Calculated properties

PTeSe3 [P2_1/c, monoclinic]
functional: r²SCAN+rVV10
layer electron affinity: 3.95 eV
layer thickness between outermost nuclei: 4.61 Å
layer spacing in the crystal: 5.49 Å
shortest contact between layers: 3.40 Å